{"compound": "CdZnSeS", "space_group": "R3m", "method": "DFT-r2SCAN", "largest component of the Pockels tensor [pm/V]": 4.47, "largest product of the cubed refractive index and the Pockels coefficient [pm/V]": 69.3, "largest electro-optic n³r normalised to the permittivity along the field [pm/V]": 7.35}
{"compound": "Zr2AlN", "space_group": "P63/mmc", "method": "DFT-r2SCAN", "interband contribution to ε2 at 0.5 eV": 25, "interband contribution to ε2 at 0.75 eV": 18, "interband contribution to ε2 at 1 eV": 24, "interband contribution to ε2 at 1.25 eV": 27, "interband contribution to ε2 at 1.5 eV": 20, "interband contribution to ε2 at 2 eV": 17}
{"compound": "HgCd₂S₂Se", "space_group": "R3m", "system": "using the HgZn₂S₂Se cell parameters", "method": "DFT-HSE06", "calculated energy gap [eV]": 1.2}
{"compound": "SrBi₆O₄(PO₄)₄", "space_group": "P1̄", "system": "Li at the Sr position", "method": "r²SCAN with HSE06 band edges", "remark": "further charges may be stable", "ZPL (e⁻ capture at q = 0) [eV]": 4.10, "lattice relaxation energy for electron capture by the 0 charge state [eV]": 1.36, "average phonon energy ⟨ħω⟩ for electron trapping at a defect of charge 0 [meV]": 67, "classical barrier for nonradiative electron capture in the 0 charge state [eV]": 1.38, "emission peak energy for radiative electron capture in charge state 0 [eV]": 2.74, "luminescence band width at 300 K for capture of an electron by the defect with charge 0 [eV]": 0.76}
{"compound": "Ti₂TaC₂", "space_group": "C2/c", "method": "DFT-r2SCAN", "heat of formation [eV per atom]": -0.8}
{"compound": "SrZn₂F₆", "space_group": "C2/m", "method": "DFT-r2SCAN", "energy separation between the two highest valence bands [eV]": 0.00}
{"compound": "arsenopyrite-type rhodium diphosphide", "space_group": "P2₁/c", "system": "Si at the P position, 4e site (0.17, 0.12, 0.81)", "method": "DFT-HSE06", "ε(0/-) − Ev [eV]": 0.00, "Ec − ε(0/-) [eV]": 0.82}
{"compound": "TiRu₂", "space_group": "Cmmm", "method": "DFT-PBEsol", "transverse elastic wave velocity in the polycrystal [km s⁻¹]": 2.700, "Debye temperature derived from elastic moduli [K]": 375.5}
{"compound": "MnHfSe₃", "space_group": "Ama2", "method": "DFT-HSE06", "calculated energy gap [eV]": 1.5}
{"compound": "Li₂CaMoCl₈", "space_group": "P1̄", "method": "r²SCAN+U+rVV10 shifted to the HSE06 gap", "index of refraction at 589 nm for light polarized 46° from the c-axis": 1.87, "principal refractive index at 589 nm (26° from a)": 2.07, "589 nm refractive index along an indicatrix axis inclined at 27° to b": 2.28}
{"compound": "C₁₈H₁₂N₄", "space_group": "P1̄", "system": "P = 1.5 GPa", "method": "r²SCAN+D3(BJ)-ATM", "me* [m_e]": 0.90}
{"compound": "LaNiAl₃", "space_group": "I4̄m2", "method": "DFT-HSE06", "average DOS within approximately ±0.2 eV of the Fermi level [states/eV per atom]": 0.408}
{"compound": "CeAg₃Br₂Cl₆", "space_group": "C2/m", "method": "r²SCAN+rVV10", "interband contribution to ε2 at 0.5 eV": 2.6, "interband contribution to ε2 at 0.75 eV": 5.6, "interband contribution to ε2 at 1 eV": 4.5, "interband contribution to ε2 at 1.25 eV": 3.9, "interband contribution to ε2 at 1.5 eV": 2.8, "interband contribution to ε2 at 2 eV": 1.9}
{"compound": "kaolinite (Al₂Si₂O₅(OH)₄)", "method": "r²SCAN+rVV10", "3p orbital population per Al atom (occupied states)": 0.7, "occupied Al 3p band centre relative to the VBM [eV]": -3.69, "1s orbital population per H atom (occupied states)": 0.3, "occupied H 1s band centre relative to the VBM [eV]": -5.56, "3p orbital population per Si atom (occupied states)": 0.9, "occupied Si 3p band centre relative to the VBM [eV]": -5.09}
{"compound": "NaTlZnS₂", "space_group": "C2/m", "method": "BEEF-vdW", "atomic volume [Å³ per atom]": 25}
{"compound": "CuSc₂O", "space_group": "R3m", "system": "(0001) biaxial strain, ε = -1.5%", "method": "DFT-r2SCAN", "softest optical mode frequency at q = 0 (negative if unstable) [1/cm]": 144.7}